Calculated properties

| compound | space group | case | method | remark | result | expt. |
|---|---|---|---|---|---|---|
| monoclinic Cu2GeS3 | - | Al substitutional on Ge | HSE | - | acceptor ionization energy (0/-) 0.06 eV; Ec − ε(0/-) 1.14 eV | - |
| tetragonal SrCu2(BO3)2 | I-42m, tetragonal | - | r²SCAN | - | u_rms of O along c at 298 K 0.179 angstrom; r.m.s. amplitude of thermal vibration of O transverse to the c-axis at T = 298 K 0.076 angstrom | - |
| rhombohedral Mg2YBiO6 | R3, rhombohedral | - | HISS | doubtful | hole effective mass (harmonic mean over directions) 2.055 m0 | - |
| wurtzite CdTe | P63mc | - | r²SCAN and r²SCAN+rVV10 | - | ε∞ 7.27; lattice contribution to the static dielectric constant 2.83; index of refraction (n) 2.70; optical birefringence 0.020; reflectance R (hν < Eg) 0.211; clamped-ion polarisability 11.2 Å³ per formula unit | CdTe (F-43m): refractive index 2.8 (single crystal); CdTe (phase not stated): electronic permittivity 7.2 (80 K) |
| (1 0 0) triclinic CuC12As4N12F31 surface | P1, triclinic | - | r²SCAN+rVV10 | perhaps lowered by a distortion | surface energy γ 0.13 J/m2 | - |
| cubic LiY3O3N | Pm-3m, cubic | - | a search for other structures (r²SCAN, from learned potentials' guesses) | - | energy difference E(lowest other structure found) − E(crystal) 0.0 meV atom⁻¹ | - |
| monoclinic CsP2AtO8 | C2/m, monoclinic | - | r²SCAN | - | electron DOS effective mass 5.3 m0; conduction band effective density of states Nc at 300 K 3.1e+20 per cm³; energy difference between the first and second conduction bands 0.27 eV; hole effective mass mp* 3.7 m0; valence-band density-of-states effective mass 5.4 m0; Nv at 300 K 3.1e+20 per cm³ | - |
| Ba2Gd(BO3)2Cl | P21/m | at 300 K | r²SCAN | - | 50% thermal conductivity accumulation frequency 40 cm^-1; 90% thermal conductivity accumulation frequency 207 cm^-1 | - |
| tetragonal Fe3RuAl8 | P4_2/mnm, tetragonal | - | r²SCAN | - | total magnetic moment per atom 0.00 μ_B/atom | - |
| Y6CoNi | Pmc21 | - | r²SCAN | - | magnetisation μ0M 0.060 T; spin polarization at EF 36 % | - |
| Mg2Mo3O8 | P63mc | Cl on O's site, site 2a at 0 0 0.05 | r²SCAN with HSE06 band edges | - | number of unpaired spins in charge state +1 0.00; number of unpaired spins in charge state 0 1; number of unpaired spins in charge state -1 0.00 | - |
| cubic ordered In0.75Al1.25O3 | Ia-3d, cubic | T = 600 K | r²SCAN | - | median phonon MFP for thermal transport 11 nm; median velocity of the phonons responsible for heat conduction 3.6 km s⁻¹; τ_median of heat-conducting phonons 2.8 ps | - |
| (1 0 1) orthorhombic BaZnS2 surface | Pnma, orthorhombic | Ba termination above Zn, from the bulk band edges | HSE | - | surface electron affinity χ 2.43 eV | - |
| orthorhombic HfSeTe | I2_12_12_1, orthorhombic | - | MACE-MPA-0 (machine-learned potential) | - | enthalpy of formation -0.78 eV per atom | - |
| 21R-SiC | - | N substitutional on C, 3a site (0, 0, 0.13), most favorable growth conditions for the defect | r²SCAN with HSE06 band edges | - | E_f(q = +1, EF = E_VBM) -1.29 eV; E_f(q = 0, EF = E_VBM) 1.38 eV | - |
| hexagonal La2Pt7Ga12 | P-6, hexagonal | - | r²SCAN | - | bulk modulus K 125 GPa | - |